DFT results

HSE06 gives C₉H₉NO₅S (P-1) a calculated minimum direct band gap of 3.49 eV and a calculated band gap including spin-orbit coupling of 3.49 eV.

HSE06 gives FeBiO₃ (Pna2₁) a calculated minimum direct band gap of 3.61 eV, a calculated density of 7.60 g/cc and a formation energy with respect to competing phases of 13 meV/atom. When FeBiO3 (R3c) is measured, the density is 8.31 g/cm³ (polycrystal, pycnometer).

r2SCAN gives Bi₂O₃ (C2/c) a calculated minimum direct band gap of 1.86 eV. Experiment gives Bi2O3 (β, tetragonal, P-421c) a band gap of 2.58 eV.

r2SCAN+rVV10 gives MgAs₂I₈ (P-1) a calculated minimum direct band gap of 1.98 eV and a calculated band gap including spin-orbit coupling of 1.72 eV.

HSE06 gives Li3Sc3HfSe8 (R-3m) a calculated minimum direct band gap of 1.77 eV, a calculated band gap including spin-orbit coupling of 1.58 eV and a calculated direct band gap with SOC of 1.58 eV.

HSE06 predicts that WO₃N₂H₄ (P3₂21) has a calculated minimum direct band gap of 4.79 eV, a calculated band gap including spin-orbit coupling of 4.52 eV and a calculated direct band gap with SOC of 4.62 eV.

HSE06 predicts that NpAgO₄ (P2₁/c) has a calculated minimum direct band gap of 2.04 eV, a calculated band gap including spin-orbit coupling of 1.59 eV and a calculated direct band gap with SOC of 1.64 eV.

HSE06 predicts that EuLiBO₃ (C2/m) has a calculated minimum direct band gap of 1.97 eV.

r2SCAN+rVV10 predicts that C₂H₂AgN₇O₄ (P2₁2₁2₁) has a calculated minimum direct band gap of 2.90 eV.

HSE06 predicts that Ca3In2O6 (Pmc21) has a calculated minimum direct band gap of 3.84 eV, a calculated density of 5.07 g/cc and a formation energy with respect to competing phases of 32 meV/atom.

HSE06 gives C₆H₄Cl₂N₂O (C2/c) a calculated minimum direct band gap of 4.09 eV and a calculated band gap including spin-orbit coupling of 3.84 eV.

HSE06 predicts that WFeMg₂O₆ (P1) has a calculated minimum direct band gap of 2.31 eV and a calculated band gap including spin-orbit coupling of 2.16 eV.